Computed values

Task: estimate the r2SCAN+rVV10 shifted to the HSE06 gap result for Ba3Al2As4 (C2/c).
Answer: refractive index at 589 nm (perpendicular to the ab plane) 3.55, refractive index at 589 nm (along a) 3.69 and refractive index at 589 nm (along b) 3.78

Q: What does r2SCAN+rVV10 shifted to the HSE06 gap give for C2H6Te2 (No. 15)?
A: The refractive index at 589 nm (at 6° from c) is 2.13, the refractive index at 589 nm (along b) is 2.17 and the refractive index at 589 nm (nearly perpendicular to the bc plane) is 4.23.

Q: What does r2SCAN+rVV10 shifted to the HSE06 gap give for KAgPu2Cl8 (P2/m)?
A: The refractive index at 589 nm (at 40° from a) is 1.70, the refractive index at 589 nm (along b) is 1.77 and the refractive index at 589 nm (at 43° from c) is 1.80.

Task: estimate the r2SCAN+rVV10 shifted to the HSE06 gap result for TlCu2AsBr6 (R-3).
Answer: refractive index at 589 nm (across c) 2.80 and refractive index at 589 nm (along c) 2.45

Q: What does r2SCAN shifted to the HSE06 gap give for YAc(CN2)3 (No. 146)?
A: The refractive index at 589 nm (across c) is 1.73 and the refractive index at 589 nm (along c) is 2.24.

Q: What does r2SCAN+rVV10 shifted to the HSE06 gap give for Tl4GeS4 (Cc)?
A: The refractive index at 589 nm (at 9° from c) is 3.03, the refractive index at 589 nm (nearly perpendicular to the bc plane) is 3.11 and the refractive index at 589 nm (along b) is 3.21.

Task: estimate the r2SCAN shifted to the HSE06 gap result for Ac3Ta2N5S2 (No. 139).
Answer: refractive index at 589 nm (across c) 3.30 and refractive index at 589 nm (along c) 3.01

Task: estimate the r2SCAN shifted to the HSE06 gap result for Na2NiRh2S6 (No. 12).
Answer: refractive index at 589 nm (nearly perpendicular to the ab plane) 2.21, refractive index at 589 nm (along b) 3.76 and refractive index at 589 nm (at 4° from a) 4.52

Task: estimate the r2SCAN+rVV10 shifted to the HSE06 gap result for C17H11MnN5S2 (No. 15).
Answer: refractive index at 589 nm (at 6° from a) 1.65, refractive index at 589 nm (nearly perpendicular to the ab plane) 2.03 and refractive index at 589 nm (along b) 2.04

Q: What does r2SCAN+rVV10 shifted to the HSE06 gap give for C14H12CaN2O10 (No. 2)?
A: The refractive index at 589 nm (at 22° from a) is 1.62, the refractive index at 589 nm (at 10° from b) is 1.78 and the refractive index at 589 nm (at 34° from c) is 1.88.

Task: estimate the r2SCAN+rVV10 shifted to the HSE06 gap result for GdRhBr6 (No. 5).
Answer: refractive index at 589 nm (at 31° from c) 2.22, refractive index at 589 nm (at 12° from a) 2.27 and refractive index at 589 nm (along b) 2.27

Q: What does r2SCAN shifted to the HSE06 gap give for YSbO4 (C2/c)?
A: The refractive index at 589 nm (along b) is 1.97, the refractive index at 589 nm (at 61° from c) is 1.97 and the refractive index at 589 nm (at 22° from a) is 2.02.

Q: What does r2SCAN+U shifted to the HSE06 gap give for Na7U5Si4O24 (No. 2)?
A: The refractive index at 589 nm (nearly perpendicular to the bc plane) is 1.77, the refractive index at 589 nm (along b) is 1.79 and the refractive index at 589 nm (nearly perpendicular to the ab plane) is 1.91.

Task: estimate the r2SCAN shifted to the HSE06 gap result for FeOsTe4 (No. 10).
Answer: refractive index at 589 nm (along b) 4.78, refractive index at 589 nm (at 37° from a) 5.17 and refractive index at 589 nm (at 37° from c) 5.39

Task: estimate the r2SCAN+rVV10 shifted to the HSE06 gap result for ZrSe2I2 (No. 12).
Answer: refractive index at 589 nm (perpendicular to the ab plane) 2.70, refractive index at 589 nm (along a) 2.97 and refractive index at 589 nm (along b) 3.46

Task: estimate the r2SCAN+U shifted to the HSE06 gap result for NaLiMnO3 (C2/m).
Answer: refractive index at 589 nm (perpendicular to the ab plane) 2.08, refractive index at 589 nm (along a) 2.28 and refractive index at 589 nm (along b) 2.30

Task: estimate the r2SCAN+U+rVV10 shifted to the HSE06 gap result for ordered Rb0.5Li0.5CoBr4 (No. 2).
Answer: refractive index at 589 nm (at 41° from b) 2.42, refractive index at 589 nm (at 52° from c) 2.74 and refractive index at 589 nm (at 57° from a) 2.93

Q: What does r2SCAN+rVV10 shifted to the HSE06 gap give for C16H16BLiO20 (No. 82)?
A: The refractive index at 589 nm (across c) is 1.52 and the refractive index at 589 nm (along c) is 1.60.

Task: estimate the r2SCAN shifted to the HSE06 gap result for BaRu(BO3)2 (No. 148).
Answer: refractive index at 589 nm (across c) 5.02 and refractive index at 589 nm (along c) 1.94

Task: estimate the r2SCAN+U shifted to the HSE06 gap result for CrO(PO4) (Cc).
Answer: refractive index at 589 nm (along b) 2.02, refractive index at 589 nm (at 33° from c) 2.09 and refractive index at 589 nm (at 57° from a) 2.17

Task: estimate the r2SCAN shifted to the HSE06 gap result for AgNb4O9(AsO4) (No. 63).
Answer: refractive index at 589 nm (along a) 2.01, refractive index at 589 nm (along b) 2.16 and refractive index at 589 nm (along c) 2.18

Task: estimate the r2SCAN+U shifted to the HSE06 gap result for Ca2VO3 (No. 71).
Answer: refractive index at 589 nm (along a) 2.06, refractive index at 589 nm (along b) 2.06 and refractive index at 589 nm (along c) 2.07